Simulation summary

formula, symmetry, system, functional, remark, result
NaSbP2S6, P21, conduction electrons, HSE06 with spin–orbit coupling, -, absolute Seebeck coefficient S(T = 900 K) at doping level N = 1e+18 cm⁻³ -719 μV K⁻¹; absolute Seebeck coefficient S(T = 900 K) at doping level N = 1e+19 cm⁻³ -520 μV K⁻¹; absolute Seebeck coefficient S(T = 900 K) at doping level N = 1e+20 cm⁻³ -322 μV K⁻¹; absolute Seebeck coefficient S(T = 900 K) at doping level N = 1e+21 cm⁻³ -128 μV K⁻¹
Bi(BF4)3, P63/m, electrons, HSE06 with spin–orbit coupling, "The electrons are so heavy that they may hop rather than move in bands, which the calculation assumes", absolute Seebeck coefficient S(T = 900 K) at doping level N = 1e+18 cm⁻³ -789 μV K⁻¹; absolute Seebeck coefficient S(T = 900 K) at doping level N = 1e+19 cm⁻³ -590 μV K⁻¹; absolute Seebeck coefficient S(T = 900 K) at doping level N = 1e+20 cm⁻³ -391 μV K⁻¹; absolute Seebeck coefficient S(T = 900 K) at doping level N = 1e+21 cm⁻³ -184 μV K⁻¹
CsSi(P2O7)F, P21, hole transport, r2SCAN with spin–orbit coupling, "The holes are so heavy that they may hop rather than move in bands, which the calculation assumes", absolute Seebeck coefficient S(T = 900 K) at doping level N = 1e+18 cm⁻³ 805 μV K⁻¹; absolute Seebeck coefficient S(T = 900 K) at doping level N = 1e+19 cm⁻³ 606 μV K⁻¹; absolute Seebeck coefficient S(T = 900 K) at doping level N = 1e+20 cm⁻³ 407 μV K⁻¹; absolute Seebeck coefficient S(T = 900 K) at doping level N = 1e+21 cm⁻³ 204 μV K⁻¹
cadmium indium selenide (CdIn2Se4), I-42m, conduction electrons, HSE06 with spin–orbit coupling, -, absolute Seebeck coefficient S(T = 900 K) at doping level N = 1e+18 cm⁻³ -397 μV K⁻¹; absolute Seebeck coefficient S(T = 900 K) at doping level N = 1e+19 cm⁻³ -209 μV K⁻¹; absolute Seebeck coefficient S(T = 900 K) at doping level N = 1e+20 cm⁻³ -76 μV K⁻¹
BiCuPtS3, P212121, electrons, r2SCAN with spin–orbit coupling, "The undoped crystal's own electrons and holes change the coefficient by 10 μV/K or more up to 10¹⁹ per cm³ at 600 K and up to 10²⁰ at 900 K, and the second set's often at heavier doping and lower temperature too. Those values hang on the gap, and on giving electrons and holes the same relaxation time. r2SCAN usually makes a gap too narrow", absolute Seebeck coefficient S(T = 900 K) at doping level N = 1e+18 cm⁻³ -65 μV K⁻¹; absolute Seebeck coefficient S(T = 900 K) at doping level N = 1e+19 cm⁻³ -137 μV K⁻¹; absolute Seebeck coefficient S(T = 900 K) at doping level N = 1e+20 cm⁻³ -264 μV K⁻¹; absolute Seebeck coefficient S(T = 900 K) at doping level N = 1e+21 cm⁻³ -121 μV K⁻¹
hafnium trisulphide (HfS3), Cmcm, conduction electrons, HSE06 with spin–orbit coupling, -, absolute Seebeck coefficient S(T = 900 K) at doping level N = 1e+18 cm⁻³ -626 μV K⁻¹; absolute Seebeck coefficient S(T = 900 K) at doping level N = 1e+19 cm⁻³ -428 μV K⁻¹; absolute Seebeck coefficient S(T = 900 K) at doping level N = 1e+20 cm⁻³ -233 μV K⁻¹; absolute Seebeck coefficient S(T = 900 K) at doping level N = 1e+21 cm⁻³ -93 μV K⁻¹
SnTeSe4, P2/m, conduction electrons, HSE06 with spin–orbit coupling, -, absolute Seebeck coefficient S(T = 900 K) at doping level N = 1e+18 cm⁻³ 15 μV K⁻¹; absolute Seebeck coefficient S(T = 900 K) at doping level N = 1e+19 cm⁻³ -33 μV K⁻¹; absolute Seebeck coefficient S(T = 900 K) at doping level N = 1e+20 cm⁻³ -135 μV K⁻¹
Mg2Pt3O8, C2/m, conduction electrons, r2SCAN with spin–orbit coupling, -, absolute Seebeck coefficient S(T = 900 K) at doping level N = 1e+18 cm⁻³ -784 μV K⁻¹; absolute Seebeck coefficient S(T = 900 K) at doping level N = 1e+19 cm⁻³ -586 μV K⁻¹; absolute Seebeck coefficient S(T = 900 K) at doping level N = 1e+20 cm⁻³ -388 μV K⁻¹; absolute Seebeck coefficient S(T = 900 K) at doping level N = 1e+21 cm⁻³ -189 μV K⁻¹
calcium carbonate-IIIb, P-1, hole transport, r2SCAN with spin–orbit coupling, -, absolute Seebeck coefficient S(T = 900 K) at doping level N = 1e+18 cm⁻³ 797 μV K⁻¹; absolute Seebeck coefficient S(T = 900 K) at doping level N = 1e+19 cm⁻³ 599 μV K⁻¹; absolute Seebeck coefficient S(T = 900 K) at doping level N = 1e+20 cm⁻³ 401 μV K⁻¹; absolute Seebeck coefficient S(T = 900 K) at doping level N = 1e+21 cm⁻³ 203 μV K⁻¹
barium neodymium niobate (Ba2NdNbO6), Fm-3m, conduction electrons, r2SCAN with spin–orbit coupling, -, absolute Seebeck coefficient S(T = 900 K) at doping level N = 1e+18 cm⁻³ -766 μV K⁻¹; absolute Seebeck coefficient S(T = 900 K) at doping level N = 1e+19 cm⁻³ -567 μV K⁻¹; absolute Seebeck coefficient S(T = 900 K) at doping level N = 1e+20 cm⁻³ -369 μV K⁻¹; absolute Seebeck coefficient S(T = 900 K) at doping level N = 1e+21 cm⁻³ -172 μV K⁻¹
Ba(AsF6)2, P1, electrons, r2SCAN with spin–orbit coupling, -, absolute Seebeck coefficient S(T = 900 K) at doping level N = 1e+18 cm⁻³ -629 μV K⁻¹; absolute Seebeck coefficient S(T = 900 K) at doping level N = 1e+19 cm⁻³ -431 μV K⁻¹; absolute Seebeck coefficient S(T = 900 K) at doping level N = 1e+20 cm⁻³ -238 μV K⁻¹; absolute Seebeck coefficient S(T = 900 K) at doping level N = 1e+21 cm⁻³ -75 μV K⁻¹
LiYMo2O8, P-1, holes, HSE06 with spin–orbit coupling, "The holes are so heavy that they may hop rather than move in bands, which the calculation assumes", absolute Seebeck coefficient S(T = 900 K) at doping level N = 1e+18 cm⁻³ 839 μV K⁻¹; absolute Seebeck coefficient S(T = 900 K) at doping level N = 1e+19 cm⁻³ 641 μV K⁻¹; absolute Seebeck coefficient S(T = 900 K) at doping level N = 1e+20 cm⁻³ 442 μV K⁻¹; absolute Seebeck coefficient S(T = 900 K) at doping level N = 1e+21 cm⁻³ 243 μV K⁻¹
Ca2Si5N8, Cc, electrons, HSE06 with spin–orbit coupling, -, absolute Seebeck coefficient S(T = 900 K) at doping level N = 1e+18 cm⁻³ -560 μV K⁻¹; absolute Seebeck coefficient S(T = 900 K) at doping level N = 1e+19 cm⁻³ -363 μV K⁻¹; absolute Seebeck coefficient S(T = 900 K) at doping level N = 1e+20 cm⁻³ -178 μV K⁻¹; absolute Seebeck coefficient S(T = 900 K) at doping level N = 1e+21 cm⁻³ -49 μV K⁻¹
α-dizirconium oxide phosphate, -, hole transport, HSE06 with spin–orbit coupling, -, absolute Seebeck coefficient S(T = 900 K) at doping level N = 1e+18 cm⁻³ 814 μV K⁻¹; absolute Seebeck coefficient S(T = 900 K) at doping level N = 1e+19 cm⁻³ 615 μV K⁻¹; absolute Seebeck coefficient S(T = 900 K) at doping level N = 1e+20 cm⁻³ 417 μV K⁻¹; absolute Seebeck coefficient S(T = 900 K) at doping level N = 1e+21 cm⁻³ 220 μV K⁻¹
K2SO3, P-3m1, holes, r2SCAN with spin–orbit coupling, "The holes are so heavy that they may hop rather than move in bands, which the calculation assumes", absolute Seebeck coefficient S(T = 900 K) at doping level N = 1e+18 cm⁻³ 850 μV K⁻¹; absolute Seebeck coefficient S(T = 900 K) at doping level N = 1e+19 cm⁻³ 652 μV K⁻¹; absolute Seebeck coefficient S(T = 900 K) at doping level N = 1e+20 cm⁻³ 453 μV K⁻¹; absolute Seebeck coefficient S(T = 900 K) at doping level N = 1e+21 cm⁻³ 255 μV K⁻¹
PtGeO4, C2/m, holes, HSE06 with spin–orbit coupling, -, absolute Seebeck coefficient S(T = 900 K) at doping level N = 1e+18 cm⁻³ 847 μV K⁻¹; absolute Seebeck coefficient S(T = 900 K) at doping level N = 1e+19 cm⁻³ 648 μV K⁻¹; absolute Seebeck coefficient S(T = 900 K) at doping level N = 1e+20 cm⁻³ 450 μV K⁻¹; absolute Seebeck coefficient S(T = 900 K) at doping level N = 1e+21 cm⁻³ 254 μV K⁻¹
alpha-zirconium(II) iodide, -, conduction electrons, r2SCAN with spin–orbit coupling, "The undoped crystal's own electrons and holes change the coefficient by 10 μV/K or more up to 10¹⁸ per cm³ at 300 K, up to 10²⁰ at 600 K and up to 10²⁰ at 900 K, and the second set's often at heavier doping and lower temperature too. Those values hang on the gap, and on giving electrons and holes the same relaxation time. r2SCAN usually makes a gap too narrow", absolute Seebeck coefficient S(T = 900 K) at doping level N = 1e+18 cm⁻³ -50 μV K⁻¹; absolute Seebeck coefficient S(T = 900 K) at doping level N = 1e+19 cm⁻³ -66 μV K⁻¹; absolute Seebeck coefficient S(T = 900 K) at doping level N = 1e+20 cm⁻³ -183 μV K⁻¹; absolute Seebeck coefficient S(T = 900 K) at doping level N = 1e+21 cm⁻³ -150 μV K⁻¹
RbNaLi6Si2O8, C2/m, hole transport, r2SCAN with spin–orbit coupling, "The holes are so heavy that they may hop rather than move in bands, which the calculation assumes", absolute Seebeck coefficient S(T = 900 K) at doping level N = 1e+18 cm⁻³ 817 μV K⁻¹; absolute Seebeck coefficient S(T = 900 K) at doping level N = 1e+19 cm⁻³ 619 μV K⁻¹; absolute Seebeck coefficient S(T = 900 K) at doping level N = 1e+20 cm⁻³ 420 μV K⁻¹; absolute Seebeck coefficient S(T = 900 K) at doping level N = 1e+21 cm⁻³ 222 μV K⁻¹
disodium pentasulfide (Na2S5), Pnma, hole transport, HSE06 with spin–orbit coupling, -, absolute Seebeck coefficient S(T = 900 K) at doping level N = 1e+18 cm⁻³ 762 μV K⁻¹; absolute Seebeck coefficient S(T = 900 K) at doping level N = 1e+19 cm⁻³ 564 μV K⁻¹; absolute Seebeck coefficient S(T = 900 K) at doping level N = 1e+20 cm⁻³ 366 μV K⁻¹; absolute Seebeck coefficient S(T = 900 K) at doping level N = 1e+21 cm⁻³ 174 μV K⁻¹
potassium lanthanum sulfide (KLaS2), R-3m, hole transport, HSE06 with spin–orbit coupling, -, absolute Seebeck coefficient S(T = 900 K) at doping level N = 1e+18 cm⁻³ 846 μV K⁻¹; absolute Seebeck coefficient S(T = 900 K) at doping level N = 1e+19 cm⁻³ 647 μV K⁻¹; absolute Seebeck coefficient S(T = 900 K) at doping level N = 1e+20 cm⁻³ 451 μV K⁻¹; absolute Seebeck coefficient S(T = 900 K) at doping level N = 1e+21 cm⁻³ 264 μV K⁻¹
Ti3SnO7, P21/m, hole transport, r2SCAN with spin–orbit coupling, -, absolute Seebeck coefficient S(T = 900 K) at doping level N = 1e+18 cm⁻³ 779 μV K⁻¹; absolute Seebeck coefficient S(T = 900 K) at doping level N = 1e+19 cm⁻³ 583 μV K⁻¹; absolute Seebeck coefficient S(T = 900 K) at doping level N = 1e+20 cm⁻³ 385 μV K⁻¹; absolute Seebeck coefficient S(T = 900 K) at doping level N = 1e+21 cm⁻³ 186 μV K⁻¹
CaAlSiH, P3m1, holes, HSE06 with spin–orbit coupling, -, absolute Seebeck coefficient S(T = 900 K) at doping level N = 1e+18 cm⁻³ 383 μV K⁻¹; absolute Seebeck coefficient S(T = 900 K) at doping level N = 1e+19 cm⁻³ 365 μV K⁻¹; absolute Seebeck coefficient S(T = 900 K) at doping level N = 1e+20 cm⁻³ 195 μV K⁻¹; absolute Seebeck coefficient S(T = 900 K) at doping level N = 1e+21 cm⁻³ 104 μV K⁻¹
Sr2Pd3O8, R-3m, conduction electrons, HSE06 with spin–orbit coupling, -, absolute Seebeck coefficient S(T = 900 K) at doping level N = 1e+18 cm⁻³ -790 μV K⁻¹; absolute Seebeck coefficient S(T = 900 K) at doping level N = 1e+19 cm⁻³ -592 μV K⁻¹; absolute Seebeck coefficient S(T = 900 K) at doping level N = 1e+20 cm⁻³ -393 μV K⁻¹; absolute Seebeck coefficient S(T = 900 K) at doping level N = 1e+21 cm⁻³ -193 μV K⁻¹
bismuth disulfide (BiS2), C2/m, hole transport, r2SCAN with spin–orbit coupling, "The undoped crystal's own electrons and holes change the coefficient by 10 μV/K or more up to 10¹⁸ per cm³ at 900 K, and the second set's often at heavier doping and lower temperature too. Those values hang on the gap, and on giving electrons and holes the same relaxation time. r2SCAN usually makes a gap too narrow. HSE06 gives these bands a gap of 1.47 eV", absolute Seebeck coefficient S(T = 900 K) at doping level N = 1e+18 cm⁻³ 449 μV K⁻¹; absolute Seebeck coefficient S(T = 900 K) at doping level N = 1e+19 cm⁻³ 597 μV K⁻¹; absolute Seebeck coefficient S(T = 900 K) at doping level N = 1e+20 cm⁻³ 405 μV K⁻¹; absolute Seebeck coefficient S(T = 900 K) at doping level N = 1e+21 cm⁻³ 210 μV K⁻¹
SrGeWO6, P312, electrons, r2SCAN with spin–orbit coupling, -, absolute Seebeck coefficient S(T = 900 K) at doping level N = 1e+18 cm⁻³ -660 μV K⁻¹; absolute Seebeck coefficient S(T = 900 K) at doping level N = 1e+19 cm⁻³ -462 μV K⁻¹; absolute Seebeck coefficient S(T = 900 K) at doping level N = 1e+20 cm⁻³ -268 μV K⁻¹; absolute Seebeck coefficient S(T = 900 K) at doping level N = 1e+21 cm⁻³ -94 μV K⁻¹
LaH3, Fm-3m, holes, HSE06 with spin–orbit coupling, -, absolute Seebeck coefficient S(T = 900 K) at doping level N = 1e+18 cm⁻³ 2 μV K⁻¹; absolute Seebeck coefficient S(T = 900 K) at doping level N = 1e+19 cm⁻³ 53 μV K⁻¹; absolute Seebeck coefficient S(T = 900 K) at doping level N = 1e+20 cm⁻³ 102 μV K⁻¹
SrInAlTe4, P4/nbm, hole transport, HSE06 with spin–orbit coupling, -, absolute Seebeck coefficient S(T = 900 K) at doping level N = 1e+18 cm⁻³ 678 μV K⁻¹; absolute Seebeck coefficient S(T = 900 K) at doping level N = 1e+19 cm⁻³ 483 μV K⁻¹; absolute Seebeck coefficient S(T = 900 K) at doping level N = 1e+20 cm⁻³ 287 μV K⁻¹; absolute Seebeck coefficient S(T = 900 K) at doping level N = 1e+21 cm⁻³ 107 μV K⁻¹
Cu2BeGeTe4, I-4, holes, r2SCAN with spin–orbit coupling, "The undoped crystal's own electrons and holes change the coefficient by 10 μV/K or more up to 10¹⁹ per cm³ at 300 K, up to 10²⁰ at 600 K and up to 10²⁰ at 900 K, and the second set's often at heavier doping and lower temperature too. Those values, of which some even have their sign reversed, hang on the gap, and on giving electrons and holes the same relaxation time. r2SCAN usually makes a gap too narrow. HSE06 gives these bands a gap of 0.52 eV", absolute Seebeck coefficient S(T = 900 K) at doping level N = 1e+18 cm⁻³ -8 μV K⁻¹; absolute Seebeck coefficient S(T = 900 K) at doping level N = 1e+19 cm⁻³ 12 μV K⁻¹; absolute Seebeck coefficient S(T = 900 K) at doping level N = 1e+20 cm⁻³ 138 μV K⁻¹; absolute Seebeck coefficient S(T = 900 K) at doping level N = 1e+21 cm⁻³ 94 μV K⁻¹
Ba4InTaO8, Cmmm, hole transport, HSE06 with spin–orbit coupling, -, absolute Seebeck coefficient S(T = 900 K) at doping level N = 1e+18 cm⁻³ 832 μV K⁻¹; absolute Seebeck coefficient S(T = 900 K) at doping level N = 1e+19 cm⁻³ 634 μV K⁻¹; absolute Seebeck coefficient S(T = 900 K) at doping level N = 1e+20 cm⁻³ 437 μV K⁻¹; absolute Seebeck coefficient S(T = 900 K) at doping level N = 1e+21 cm⁻³ 248 μV K⁻¹
Ga3AsTe2Se, Cm, hole transport, HSE06 with spin–orbit coupling, -, absolute Seebeck coefficient S(T = 900 K) at doping level N = 1e+18 cm⁻³ 618 μV K⁻¹; absolute Seebeck coefficient S(T = 900 K) at doping level N = 1e+19 cm⁻³ 422 μV K⁻¹; absolute Seebeck coefficient S(T = 900 K) at doping level N = 1e+20 cm⁻³ 238 μV K⁻¹; absolute Seebeck coefficient S(T = 900 K) at doping level N = 1e+21 cm⁻³ 97 μV K⁻¹
SrMoO4, Cmcm, electrons, HSE06 with spin–orbit coupling, -, absolute Seebeck coefficient S(T = 900 K) at doping level N = 1e+18 cm⁻³ -696 μV K⁻¹; absolute Seebeck coefficient S(T = 900 K) at doping level N = 1e+19 cm⁻³ -498 μV K⁻¹; absolute Seebeck coefficient S(T = 900 K) at doping level N = 1e+20 cm⁻³ -302 μV K⁻¹; absolute Seebeck coefficient S(T = 900 K) at doping level N = 1e+21 cm⁻³ -129 μV K⁻¹
CuInSiTe4, I-4, hole transport, r2SCAN with spin–orbit coupling, "The undoped crystal's own electrons and holes change the coefficient by 10 μV/K or more up to 10¹⁸ per cm³ at 900 K, and the second set's often at heavier doping and lower temperature too. Those values hang on the gap, and on giving electrons and holes the same relaxation time. r2SCAN usually makes a gap too narrow. HSE06 gives these bands a gap of 1.51 eV", absolute Seebeck coefficient S(T = 900 K) at doping level N = 1e+18 cm⁻³ 614 μV K⁻¹; absolute Seebeck coefficient S(T = 900 K) at doping level N = 1e+19 cm⁻³ 469 μV K⁻¹; absolute Seebeck coefficient S(T = 900 K) at doping level N = 1e+20 cm⁻³ 289 μV K⁻¹; absolute Seebeck coefficient S(T = 900 K) at doping level N = 1e+21 cm⁻³ 140 μV K⁻¹